r2SCAN+rVV10 gives CdI2-type hafnium disulfide (temperature: 600 K) a phononic part of the thermal conductivity of 6.2 W m⁻¹ K⁻¹, an isotopically pure lattice thermal conductivity of 6.2 W m⁻¹ K⁻¹, a phonon thermal conductivity for a grain size of 100 nm of 3.9 W m⁻¹ K⁻¹, a lattice thermal diffusivity of 3.5 mm²/s, a volumetric specific heat at constant volume of 1.80 MJ/(m³ K) and a heat-capacity-weighted anharmonic linewidth (% of frequency) of 6.0.
r2SCAN meta-GGA predicts that yttrium silver indium oxide (YAg2InO4) (P-3m1) (temperature: 300 K) has an a-axis lattice thermal conductivity of 11 W m⁻¹ K⁻¹, a lattice thermal conductivity along [010] of 11 W m⁻¹ K⁻¹ and a c-axis lattice thermal conductivity of 17 W m⁻¹ K⁻¹.
r2SCAN meta-GGA predicts that strontium platinum oxide (SrPtO3) (Cmcm) (temperature: 600 K) has a phononic part of the thermal conductivity of 13 W m⁻¹ K⁻¹, an isotopically pure lattice thermal conductivity of 13 W m⁻¹ K⁻¹, a phonon thermal conductivity for a grain size of 100 nm of 9.5 W m⁻¹ K⁻¹, a lattice thermal diffusivity of 4.2 mm²/s, a volumetric specific heat at constant volume of 3.10 MJ/(m³ K) and a heat-capacity-weighted anharmonic linewidth (% of frequency) of 1.5.
r2SCAN meta-GGA gives Ho2Sn2O7 (Fd-3m) (at 300 K) a phononic part of the thermal conductivity of 3.3 W m⁻¹ K⁻¹, an isotopically pure lattice thermal conductivity of 3.3 W m⁻¹ K⁻¹, a phonon thermal conductivity for a grain size of 100 nm of 2.2 W m⁻¹ K⁻¹, a lattice thermal diffusivity of 1.3 mm²/s, a volumetric specific heat at constant volume of 2.55 MJ/(m³ K) and a heat-capacity-weighted anharmonic linewidth (% of frequency) of 3.9.
r2SCAN meta-GGA predicts that scheelite-type yttrium orthovanadate (I41/a) (temperature: 600 K) has a phononic part of the thermal conductivity of 4.0 W m⁻¹ K⁻¹, an isotopically pure lattice thermal conductivity of 4.0 W m⁻¹ K⁻¹, a phonon thermal conductivity for a grain size of 100 nm of 3.4 W m⁻¹ K⁻¹, a lattice thermal diffusivity of 1.2 mm²/s, a volumetric specific heat at constant volume of 3.20 MJ/(m³ K) and a heat-capacity-weighted anharmonic linewidth (% of frequency) of 3.3.
r2SCAN+U gives Ba3Fe2WO9 (P63mc) (at 300 K) a phononic part of the thermal conductivity of 2.7 W m⁻¹ K⁻¹, an isotopically pure lattice thermal conductivity of 2.8 W m⁻¹ K⁻¹, a phonon thermal conductivity for a grain size of 100 nm of 2.2 W m⁻¹ K⁻¹, a lattice thermal diffusivity of 1.1 mm²/s, a volumetric specific heat at constant volume of 2.47 MJ/(m³ K) and a heat-capacity-weighted anharmonic linewidth (% of frequency) of 2.8.
r2SCAN+rVV10 predicts that Ba4As2S (I-42d) (at 600 K) has a phononic part of the thermal conductivity of 0.62 W m⁻¹ K⁻¹, an isotopically pure lattice thermal conductivity of 0.62 W m⁻¹ K⁻¹, a phonon thermal conductivity for a grain size of 100 nm of 0.55 W m⁻¹ K⁻¹, a lattice thermal diffusivity of 0.51 mm²/s, a volumetric specific heat at constant volume of 1.22 MJ/(m³ K) and a heat-capacity-weighted anharmonic linewidth (% of frequency) of 6.2.
r2SCAN meta-GGA predicts that copper platinum fluoride (CuPtF6) (P-1) (temperature: 300 K) has a phononic part of the thermal conductivity of 3.1 W m⁻¹ K⁻¹, an isotopically pure lattice thermal conductivity of 3.1 W m⁻¹ K⁻¹, a phonon thermal conductivity for a grain size of 100 nm of 2.6 W m⁻¹ K⁻¹, a lattice thermal diffusivity of 1.1 mm²/s, a volumetric specific heat at constant volume of 2.81 MJ/(m³ K) and a heat-capacity-weighted anharmonic linewidth (% of frequency) of 3.4.
r2SCAN+U gives Ba2La2CoTe2O12 (R-3) (temperature: 600 K) an a-axis lattice thermal conductivity of 1.6 W m⁻¹ K⁻¹, a lattice thermal conductivity along [010] of 1.6 W m⁻¹ K⁻¹ and a c-axis lattice thermal conductivity of 1.3 W m⁻¹ K⁻¹.
r2SCAN+U gives spinel cadmium chromite (temperature: 300 K) a phononic part of the thermal conductivity of 21 W m⁻¹ K⁻¹, an isotopically pure lattice thermal conductivity of 22 W m⁻¹ K⁻¹, a phonon thermal conductivity for a grain size of 100 nm of 12 W m⁻¹ K⁻¹, a lattice thermal diffusivity of 7.9 mm²/s, a volumetric specific heat at constant volume of 2.68 MJ/(m³ K) and a heat-capacity-weighted anharmonic linewidth (% of frequency) of 0.67.
r2SCAN+rVV10 predicts that ordered Ba0.8Ca0.2Se (R-3m) (temperature: 300 K) has a phononic part of the thermal conductivity of 3.8 W m⁻¹ K⁻¹, an isotopically pure lattice thermal conductivity of 3.8 W m⁻¹ K⁻¹, a phonon thermal conductivity for a grain size of 100 nm of 2.8 W m⁻¹ K⁻¹, a lattice thermal diffusivity of 3.2 mm²/s, a volumetric specific heat at constant volume of 1.19 MJ/(m³ K) and a heat-capacity-weighted anharmonic linewidth (% of frequency) of 1.2.
r2SCAN meta-GGA gives CaZnOS (calcium zinc oxysulfide) (Pnma) (temperature: 300 K) a phononic part of the thermal conductivity of 7.4 W m⁻¹ K⁻¹, an isotopically pure lattice thermal conductivity of 7.6 W m⁻¹ K⁻¹, a phonon thermal conductivity for a grain size of 100 nm of 4.1 W m⁻¹ K⁻¹, a lattice thermal diffusivity of 3.6 mm²/s, a volumetric specific heat at constant volume of 2.04 MJ/(m³ K) and a heat-capacity-weighted anharmonic linewidth (% of frequency) of 1.6.